At the r2SCAN meta-GGA level, ZrNbAl2 in P4/mmm shows a Vzz(Zr) of 4.96 ×10²¹ V/m², a (Vxx − Vyy)/Vzz at the Zr site of 0.00, an absolute value of the nuclear quadrupole coupling constant of zirconium of 21.1 MHz, a highest Zr NQR frequency of 6.34 MHz, a Vzz(Nb) of 4.95 ×10²¹ V/m² and a (Vxx − Vyy)/Vzz at the Nb site of 0.00.

At the r2SCAN meta-GGA level, Pt12ZnGa3 in P4/mmm shows a Vzz(Zn) of 0.09 ×10²¹ V/m², a (Vxx − Vyy)/Vzz at the Zn site of 0.00, an absolute value of the nuclear quadrupole coupling constant of zinc of 0.270 MHz and a highest Zn NQR frequency of 0.081 MHz.

At the r2SCAN meta-GGA level, CsAgO2 in Cmcm shows a Vzz(Cs) of 4.28 ×10²¹ V/m², a (Vxx − Vyy)/Vzz at the Cs site of 0.24, an absolute value of the nuclear quadrupole coupling constant of cesium of 0.355 MHz, a highest Cs NQR frequency of 0.076 MHz, a Vzz(Ag) of 3.33 ×10²¹ V/m² and a (Vxx − Vyy)/Vzz at the Ag site of 0.78.

According to r2SCAN meta-GGA, palladium platinum silver boride (PdPtAgB) in R3m, rhombohedral has a Vzz(Pd) of -2.65 ×10²¹ V/m², a (Vxx − Vyy)/Vzz at the Pd site of 0.00, an absolute value of the nuclear quadrupole coupling constant of palladium of 42.3 MHz, a highest Pd NQR frequency of 12.7 MHz, a Vzz(Ag) of -5.95 ×10²¹ V/m² and a (Vxx − Vyy)/Vzz at the Ag site of 0.00.

According to r2SCAN meta-GGA, PbHfO3 in Pbam has a Vzz(Hf) of -5.49 ×10²¹ V/m², a (Vxx − Vyy)/Vzz at the Hf site of 0.56, an absolute value of the nuclear quadrupole coupling constant of hafnium of 447 MHz and a highest Hf NQR frequency of 92.7 MHz.

At the r²SCAN+rVV10 level, C8H20Cl4CuN2O4 in P21/c shows a Vzz(N) of 2.03 ×10²¹ V/m², a (Vxx − Vyy)/Vzz at the N site of 0.23, an absolute value of the nuclear quadrupole coupling constant of nitrogen of 1.01 MHz, a highest N NQR frequency of 0.811 MHz, a Vzz(Cu) of -10.1 ×10²¹ V/m² and a (Vxx − Vyy)/Vzz at the Cu site of 0.04.

At the r2SCAN meta-GGA level, lanthanum copper antimonide (LaCu₂Sb₂) in Cmcm, orthorhombic shows a Vzz(La) of 0.81 ×10²¹ V/m², a (Vxx − Vyy)/Vzz at the La site of 0.48, an absolute value of the nuclear quadrupole coupling constant of lanthanum of 4.05 MHz and a highest La NQR frequency of 0.848 MHz.

According to r2SCAN meta-GGA, sodium strontium iridium oxide (NaSr₃IrO₆) in R3̄c, rhombohedral has a Vzz(Na) of -1.61 ×10²¹ V/m², a (Vxx − Vyy)/Vzz at the Na site of 0.21, an absolute value of the nuclear quadrupole coupling constant of sodium of 4.05 MHz, a highest Na NQR frequency of 2.04 MHz, a Vzz(Sr) of -6.51 ×10²¹ V/m² and a (Vxx − Vyy)/Vzz at the Sr site of 0.43.

At the r²SCAN+rVV10 level, InBi2 in P21/m shows a Vzz(In) of 6.76 ×10²¹ V/m², a (Vxx − Vyy)/Vzz at the In site of 0.93, an absolute value of the nuclear quadrupole coupling constant of indium of 126 MHz and a highest In NQR frequency of 19.5 MHz.

According to r2SCAN meta-GGA, Ba8Sr in Cmcm has a Vzz(Sr) of 2.10 ×10²¹ V/m², a (Vxx − Vyy)/Vzz at the Sr site of 0.04, an absolute value of the nuclear quadrupole coupling constant of strontium of 15.5 MHz and a highest Sr NQR frequency of 2.58 MHz.

According to r2SCAN meta-GGA, Ga₂BaAs₂O₇ in R32, rhombohedral has a Vzz(Ba) of -2.65 ×10²¹ V/m², a (Vxx − Vyy)/Vzz at the Ba site of 0.00, an absolute value of the nuclear quadrupole coupling constant of barium of 15.1 MHz, a highest Ba NQR frequency of 7.56 MHz, a Vzz(Ga) of -4.15 ×10²¹ V/m² and a (Vxx − Vyy)/Vzz at the Ga site of 0.00.

According to r²SCAN+rVV10, vanadium molybdenum oxide (V₂Mo₂O₁₁) in R3̄m, rhombohedral has a Vzz(V) of 1.27 ×10²¹ V/m², a (Vxx − Vyy)/Vzz at the V site of 0.00, an absolute value of the nuclear quadrupole coupling constant of vanadium of 1.60 MHz, a highest V NQR frequency of 0.343 MHz, a Vzz(Mo) of -3.93 ×10²¹ V/m² and a (Vxx − Vyy)/Vzz at the Mo site of 0.00.

At the r²SCAN+rVV10 level, rubidium gold sulfide (Rb₃AuS₂) in R3̄c, rhombohedral shows a Vzz(Rb) of 2.90 ×10²¹ V/m², a (Vxx − Vyy)/Vzz at the Rb site of 0.96, an absolute value of the nuclear quadrupole coupling constant of rubidium of 9.37 MHz, a highest Rb NQR frequency of 5.35 MHz, a Vzz(S) of 10.3 ×10²¹ V/m² and a (Vxx − Vyy)/Vzz at the S site of 0.00.

At the r²SCAN+rVV10 level, NpNa₃Ge₂Te₆ in C2/m, monoclinic shows a Vzz(Ge) of -0.98 ×10²¹ V/m², a (Vxx − Vyy)/Vzz at the Ge site of 0.00, an absolute value of the nuclear quadrupole coupling constant of germanium of 4.64 MHz and a highest Ge NQR frequency of 0.774 MHz.

According to r2SCAN meta-GGA, the Ca-Pt-Ga-Al compound Ca₂Pt₄GaAl₃ in P4̄m2, tetragonal has a Vzz(Ca) of 1.21 ×10²¹ V/m², a (Vxx − Vyy)/Vzz at the Ca site of 0.22, an absolute value of the nuclear quadrupole coupling constant of calcium of 1.20 MHz, a highest Ca NQR frequency of 0.255 MHz, a Vzz(Ga) of 0.46 ×10²¹ V/m² and a (Vxx − Vyy)/Vzz at the Ga site of 0.00.

According to r²SCAN+rVV10, yttrium scandium carbide (Y₃ScC₂) in C2/m, monoclinic has a Vzz(Sc) of 1.36 ×10²¹ V/m², a (Vxx − Vyy)/Vzz at the Sc site of 0.13, an absolute value of the nuclear quadrupole coupling constant of scandium of 7.24 MHz and a highest Sc NQR frequency of 1.55 MHz.

According to r2SCAN meta-GGA, Ca2Cu4Ga3Ge in P-4m2 has a Vzz(Ca) of 0.74 ×10²¹ V/m², a (Vxx − Vyy)/Vzz at the Ca site of 0.71, an absolute value of the nuclear quadrupole coupling constant of calcium of 0.734 MHz, a highest Ca NQR frequency of 0.149 MHz, a Vzz(Ge) of -7.90 ×10²¹ V/m² and a (Vxx − Vyy)/Vzz at the Ge site of 0.00.

At the r²SCAN+rVV10 level, SnRbBr₂F in P2₁/m, monoclinic shows a Vzz(F) of 8.70 ×10²¹ V/m² and a (Vxx − Vyy)/Vzz at the F site of 0.04.

According to r2SCAN meta-GGA, the Sc-Ru-In compound Sc₃Ru₄In in R3̄m, rhombohedral has a Vzz(In) of -0.87 ×10²¹ V/m², a (Vxx − Vyy)/Vzz at the In site of 0.00, an absolute value of the nuclear quadrupole coupling constant of indium of 16.2 MHz and a highest In NQR frequency of 2.69 MHz.

At the r²SCAN+rVV10 level, C16H14CuIN2S3 in P-1 shows a Vzz(Cu) of -7.93 ×10²¹ V/m², a (Vxx − Vyy)/Vzz at the Cu site of 0.74, an absolute value of the nuclear quadrupole coupling constant of copper of 42.2 MHz, a highest Cu NQR frequency of 22.9 MHz, a Vzz(I) of 26.6 ×10²¹ V/m² and a (Vxx − Vyy)/Vzz at the I site of 0.47.

At the r²SCAN+U level, MgCo₄P₈O₂₈ in P1, triclinic shows a Vzz(Mg) of -2.33 ×10²¹ V/m², a (Vxx − Vyy)/Vzz at the Mg site of 0.54, an absolute value of the nuclear quadrupole coupling constant of magnesium of 11.2 MHz and a highest Mg NQR frequency of 3.19 MHz.

According to r2SCAN meta-GGA, the Mg-Cu-Zn compound Mg₂CuZn₂ in Pmmn, orthorhombic has a Vzz(Cu) of 1.88 ×10²¹ V/m², a (Vxx − Vyy)/Vzz at the Cu site of 0.61, an absolute value of the nuclear quadrupole coupling constant of copper of 9.98 MHz and a highest Cu NQR frequency of 5.29 MHz.

At the r2SCAN meta-GGA level, rubidium potassium lead fluoride (RbKPb₂F₆) in Amm2, orthorhombic shows a Vzz(Rb) of 7.04 ×10²¹ V/m², a (Vxx − Vyy)/Vzz at the Rb site of 0.69, an absolute value of the nuclear quadrupole coupling constant of rubidium of 22.7 MHz, a highest Rb NQR frequency of 12.2 MHz, a Vzz(K) of 2.30 ×10²¹ V/m² and a (Vxx − Vyy)/Vzz at the K site of 0.03.

According to r2SCAN meta-GGA, Ta₂BiO₆F in Imma, orthorhombic has a Vzz(Bi) of 17.3 ×10²¹ V/m², a (Vxx − Vyy)/Vzz at the Bi site of 0.85, an absolute value of the nuclear quadrupole coupling constant of bismuth of 177 MHz, a highest Bi NQR frequency of 27.7 MHz, a Vzz(F) of 5.83 ×10²¹ V/m² and a (Vxx − Vyy)/Vzz at the F site of 0.91.